{"formula": "Mo4S3Se4Te", "sg": "Pm", "xc": "PET-OMAD-S+D3(BJ) (machine-learned potential)", "cell volume (12 atoms) [Å³]": 218.7}
{"formula": "orthorhombic Ni2BiSbO8", "sg": "Imm2, #44", "xc": "GGA-PBEsol", "cell volume [Å³]": 264.8, "number of formula units Z": 2}
{"formula": "rhombohedral KHI2", "sg": "R-3m, #166", "xc": "AM05", "cell volume (hexagonal axes) [Å³]": 574.8, "number of formula units Z": 3}
{"formula": "GaB3N4", "sg": "Pm", "xc": "PET-MAD-S 1.6 (machine-learned potential)", "cell volume [Å³]": 62.12, "number of formula units Z": 1}
{"formula": "hexagonal Hf4N2AsTe", "sg": "P-6m2, #187", "xc": "r2SCAN+D3(BJ)", "cell volume [Å³]": 127.4, "number of atoms in the cell": 8}
{"formula": "Cd2Ti2P3Cl3", "sg": "C2/m", "xc": "SevenNet-0+D3(BJ) (machine-learned potential)", "cell volume [Å³]": 385.0, "number of atoms in the cell": 20}
{"formula": "MnCoB", "sg": "P-62m", "xc": "GGA-PBE", "cell volume (9 atoms) [Å³]": 83.88}
{"formula": "monoclinic La2Ag3Cu", "sg": "Cm, #8", "xc": "r2SCAN+SOC", "cell volume [Å³]": 279.3, "number of formula units Z": 2}
{"formula": "Rb2AuPuO6", "sg": "I4/mmm", "xc": "r2SCAN+U", "cell volume [Å³]": 326.6, "number of atoms in the cell": 20}
{"formula": "Zn2Mg2SeTe3", "sg": "R3m", "xc": "HSE", "cell volume (hexagonal axes) [Å³]": 708.9, "number of atoms in the cell": 24}
{"formula": "hexagonal PtSn", "xc": "r²SCAN", "cell volume (4 atoms) [Å³]": 81.28, "volume per atom [Å³]": 20.32}
{"formula": "RbKLa2Mg4O8", "sg": "I4/mmm", "xc": "GGA-PBEsol", "cell volume (32 atoms) [Å³]": 476.5, "volume per atom [Å³]": 14.89}
{"formula": "orthorhombic MgCd2Zn2S5", "sg": "Imm2, #44", "xc": "BLYP", "cell volume [Å³]": 490.1, "number of atoms in the cell": 20, "volume per atom [Å³]": 24.51}
{"formula": "cubic Li7Au3Bi6", "sg": "I-43d, #220", "xc": "r²SCAN", "cell volume (Z = 8) [Å³]": 2834}
{"formula": "rhombohedral Mg3CrO6", "sg": "R3, #146", "xc": "OFR2", "cell volume (hexagonal axes) [Å³]": 296.2, "number of atoms in the cell": 30}
{"formula": "ZrTa3Si4", "sg": "Pmm2", "xc": "LDA", "cell volume [Å³]": 127.2, "number of formula units Z": 1}